Computed values

orthorhombic intermetallic FePt₂Cu in Pmmm, #47 | r2SCAN with spin–orbit coupling | m_orb(Cu) for M ∥ b -0.002 Bohr magnetons
V2WFe in Pmma | r2SCAN with spin–orbit coupling | orbital moment of Fe for a-axis magnetisation 0.052 Bohr magnetons
cubic Mn₃ZnC (manganese zinc carbide) in Pm3̄m, #221 | r2SCAN with spin–orbit coupling | orbital moment of Zn for a-axis magnetisation -0.003 Bohr magnetons
tetragonal As₄FeLa₄O₄Ru₃ in P4̄2m, #111 | r2SCAN with spin–orbit coupling | orbital moment of Fe for a-axis magnetisation 0.073 Bohr magnetons
orthorhombic La₂CrN₃ (lanthanum chromium nitride) in Immm, #71 | r2SCAN with spin–orbit coupling | orbital moment μL of Cr for spins parallel to [1 0 −0.01] -0.014 Bohr magnetons | orbital moment μL of Cr for spins parallel to [0.11 0 1] -0.019 Bohr magnetons
tetragonal intermetallic Fe₂Pd₉Zn in P4/mmm, #123 | r2SCAN with spin–orbit coupling | mL(Fe) with spins along the c direction 0.050 Bohr magnetons
Y2CoRhGa in Imm2 | r2SCAN with spin–orbit coupling | mL(Co) with spins along the c direction 0.078 Bohr magnetons | mL(Rh) with spins along the c direction 0.010 Bohr magnetons | m_orb(Y) for M ∥ b -0.001 Bohr magnetons | m_orb(Co) for M ∥ b 0.076 Bohr magnetons | m_orb(Rh) for M ∥ b 0.013 Bohr magnetons
tetragonal AlCo₂Pt₂Ti₂Zn in P4̄m2, #115 | r2SCAN with spin–orbit coupling | orbital moment of Pt for a-axis magnetisation 0.003 Bohr magnetons
cubic Rb₂AgGdCl₆ (rubidium silver gadolinium chloride) in Fm3̄m, #225 | r2SCAN with spin–orbit coupling | orbital moment of Gd for a-axis magnetisation 0.014 Bohr magnetons
orthorhombic Mg₂GaCrN₄ (magnesium gallium chromium nitride) in Pmn2₁, #31 | r2SCAN with spin–orbit coupling | m_orb(Cr) for M ∥ b -0.008 Bohr magnetons | mL(Cr) with spins along the c direction -0.013 Bohr magnetons
orthorhombic intermetallic Mn₃Pd₃Au₂ in Pmmm, #47 | r2SCAN with spin–orbit coupling | m_orb(Au) for M ∥ b 0.009 Bohr magnetons
orthorhombic ClCuF₃Rb₂ in Aea2, #41 | r2SCAN with spin–orbit coupling | mL(Cu) with spins along the c direction 0.035 Bohr magnetons | m_orb(Cu) for M ∥ b 0.055 Bohr magnetons